compound, symmetry, case, functional, remark, result, measured
hexagonal YFeCo3Ni, No. 187, -, DFT-r2SCAN, -, calculated density 7.55 g/cm^3; ΔE vs. competing phases 123 meV/atom; crystal binding energy relative to isolated atoms 4.69 eV per atom; density of states at the Fermi energy 0.97 per eV per atom, -
tetragonal Sc3CuZn2, No. 123, -, DFT-r2SCAN, -, small-sphere absorption in water over the 400–700 nm range 19 μm²/μm³; small-sphere absorption in water over the 700–1350 nm range 9.7 μm²/μm³, -
CaSeO3, P21, -, DFT-r2SCAN, -, bulk elastic modulus 23 GPa, -
orthorhombic SbSBr, No. 62, -, r2SCAN+rVV10, -, theoretical band gap 2.0 eV, "optical gap 2.2 eV (approximate, light absorption)"
tetragonal HfPt2Cu, No. 139, -, DFT-r2SCAN, -, G-modulus 83.3 GPa; Young's modulus E 221 GPa; Poisson ratio 0.33; calculated density 17 g/cm^3; bulk modulus under hydrostatic loading 216 GPa; universal anisotropy 0.91, -
monoclinic Sr4Pd2Ga3, No. 12, -, DFT-r2SCAN, -, C11 48.6 GPa; C12 31.8 GPa; C13 24.3 GPa; C22 70.7 GPa; C23 25.4 GPa; C33 55.0 GPa, -
monoclinic Cs4RbReO6, No. 12, -, DFT-r2SCAN, -, energy above the convex hull 5 meV/atom; crystal binding energy relative to isolated atoms 4.10 eV per atom; calculated density 5.82 g/cm^3; E_form (SOC) -1.758 eV per atom, -
Fm-3m PbS(100) on P63/mmc WSe2(0001), -, -, r2SCAN+rVV10 with HSE06 band edges, -, ΔEv (film relative to the substrate) 0.745 eV, -
V2NiRh, P4/mmm, -, DFT-r2SCAN, -, avg. Bader charge (V) 0.91 e; avg. Bader charge (Ni) -0.65 e; avg. Bader charge (Rh) -1.16 e, -
RuAl2(001) [Fddd]/BaZnOS(010) [Cmcm] interface, -, -, r2SCAN+rVV10 with HSE06 band edges, -, ΔEv (film relative to the substrate) 2.94 eV; ΔEc (film relative to the substrate) 0.16 eV, -
NaHg2InBr4, P1, -, r2SCAN+SOC, -, magnitude of the valence-band spin splitting 4 meV; spin splitting ΔCB 0.00 meV, -
orthorhombic Ag2BiSbSe4, No. 74, -, DFT-HSE06, -, ΔEf -0.3 eV per atom, -
orthorhombic YSi3N5, No. 19, "vanadium replacing Y, in the growth limit that most favours this defect", r2SCAN with HSE06 band edges, further charges may be stable, E_form at the VBM (q = +1) 1.71 eV; E_form at the VBM (q = 0) 2.86 eV; E_form at the VBM (q = -1) 5.47 eV; E_form at the VBM (q = -2) 10.23 eV, -
Ni7Ga2Ge2, P-6m2, -, DFT-r2SCAN, -, theoretical band gap 0.0 eV, -
amorphous Zr0.7Y0.3O1.85 on 4H-SiC, -, -, dielectric-dependent PBE0, a learned potential made the glass, theoretical insulator band gap 5.777 eV, -
tetragonal SrMo2O4, No. 141, -, r2SCAN+U, -, calculated density 5.64 g/cm^3; ΔE vs. competing phases 46 meV/atom, -
hexagonal Rb6OsP4, No. 186, -, r2SCAN+rVV10, -, ΔEf -0.4 eV per atom, -
tetragonal Ir2PdZn4, No. 139, -, DFT-r2SCAN, -, mean atomic volume 15 Å^3/atom, -
rhombohedral V3C2, No. 167, -, DFT-r2SCAN, "metallic, and in good metals electrons carry most of the heat", electronic thermal conductivity from the Wiedemann–Franz law at room temperature 14 W m⁻¹ K⁻¹; Pugh's ratio B/G 2.11; speed of sound (longitudinal) 8.80 km s⁻¹; vt 4.74 km s⁻¹; average sound speed v_avg 5.29 km s⁻¹; Debye temperature 727 K; minimal lattice thermal conductivity (k_min) 2.2 W m⁻¹ K⁻¹, -
Sr2ZnSnN, P21/m, -, r2SCAN+rVV10, -, 2p-projected electron count per N site in the occupied bands 4.8; barycentre of the filled part of the N 2p band referenced to the Fermi energy -1.71 eV, -
monoclinic CrTeSe4, No. 10, at 300 kelvin, r2SCAN+rVV10, "metallic, and in good metals electrons carry most of the heat; the lattice part leaves out scattering by electrons, so may be too high", lattice thermal conductivity κL in the a direction 1.5 W m⁻¹ K⁻¹; lattice thermal conductivity along [010] 13 W m⁻¹ K⁻¹; lattice part of the thermal conductivity along c 10 W m⁻¹ K⁻¹, -
CuSe3I, R-3m, -, r2SCAN+rVV10, -, ΔEf -0.1 eV per atom, -
KCeNiS3, Cmcm, -, DFT-r2SCAN, -, saturation magnetisation μ_0M_s 0.080 T, -
hexagonal La2O3, No. 164, Y–Ge defect pair (Y_La–Ge_La), DFT-HSE06, the host may rearrange around Ge_La–Y_La(-3); a level of Y_La(-1) may be missing, binding energy of the complex (positive if bound) for Fermi level at the conduction band minimum -0.04 eV, -
monoclinic Ta5Ni, No. 12, -, DFT-r2SCAN, -, ε2^inter(0.5 eV) 98; ε2^inter(0.75 eV) 68; ε2^inter(1 eV) 53; ε2^inter(1.25 eV) 43; ε2^inter(1.5 eV) 38; ε2^inter(2 eV) 27, -
Y3Pd7Au2, Cmmm, -, r2SCAN+rVV10, -, bulk elastic modulus 145 GPa, -
cubic CrPt6Cu, No. 225, "neutral antisite Cr on the Cu sublattice, 32-site supercell", AM05, -, D(E) averaged from about 0.4 eV below to about 0.4 eV above EF 1.138 states/eV per atom; spin polarization ratio near the Fermi energy 34.42 %; largest local magnetic moment (spin contribution) 2.590 μB, -
orthorhombic Sr2LaCu2GaO7, No. 46, -, r2SCAN and HSE06, -, static dielectric constant 14, -
hexagonal K2HfO3, No. 193, -, DFT-r2SCAN, -, calculated density 5.60 g/cm^3; ΔE vs. competing phases -29 meV/atom; crystal binding energy relative to isolated atoms 5.50 eV per atom, -
monoclinic Sb2S3, No. 12, -, r2SCAN and r2SCAN+rVV10, -, static dielectric constant 47, Sb2S3 (Pnma): static permittivity 15 (in the basal plane)
4H-SiC, No. 186, Sc–P defect pair (Sc_Si–P_C), DFT-HSE06, -, total magnetic moment in charge state +1 1 μB; total magnetic moment in charge state 0 0 μB, -
orthorhombic La4CuIn3, No. 25, "ε_[010] = +1%, uniaxial", PET-OMat-S (machine-learned potential), without LO-TO splitting, ω_max(Γ) 151 1/cm, -